Computed values

Hg1 Mg1 Te4 Zn2 (C2, no. 5) was studied in DFT-PBEsol, where its energy relative to the I-42m order equals -6.388 meV/atom.
Cd1 Cu2 S4 Sn1 (C2, no. 5) was studied in MACE-MPA-0 (machine-learned potential), where its energy relative to the I-42m order equals 8.761 meV/atom.
Within HSE03, Ge1 Rb2 Se4 Zn1 (P4<sub>2</sub>/mcm, no. 132) (remark: doubtful: it includes the strain energy of another functional's geometry) is found to have an energy relative to the I-42m order of 153.1 meV/atom.
Within DFT-PBEsol, Hg3 Mg1 Se4 (Pmm2, no. 25) is found to have an energy relative to the I-42m order of -2.392 meV/atom.